With optB86b-vdW, we obtain for Mg5TiSn2 (space group C222) a DOS within ~0.2 eV of E<sub>F</sub> of 0.622 states/eV per atom, a spin polarization around the Fermi energy of -5.23 % and a max. atomic spin moment m<sub>s</sub> of 0.616 μ_B.